Calculations on MoSrF₆ (R3̄) with r2SCAN+U shifted to the HSE06 gap yield a calculated blueshift of the absorption onset from the bandgap of 3.23 eV, an E_onset (direct absorption, α = 10/μm) of 5.79 eV, a direct absorption coefficient at 589 nm of 0.00 per μm and a photovoltaic efficiency limit of a 0.5 μm film from direct optical transitions of 1.3 %. With DFT (r2SCAN), we obtain for Sn₂Cu₅Ti (P4/mmm) a ρλ product along the least favorable axis of 21.4 ×10⁻¹⁶ Ω m².